Computed values

1. monoclinic SrPb5Te6 (space group C2/m, no. 12), -3% (001) biaxial strain: DFT-LDA calculated energy band gap 0.92 eV
2. Y2Rh2Au (space group P4/mbm), (100) surface, 7.1 Å film: TM calculated energy band gap 0.00 eV
3. tetragonal CeAlGeO (space group P4/nmm, no. 129): HSE06 hybrid DFT calculated energy band gap 0.00 eV
4. monoclinic Ba2SrSnSe4 (space group P2/m, no. 10): r²SCAN+rVV10 calculated energy band gap 1.94 eV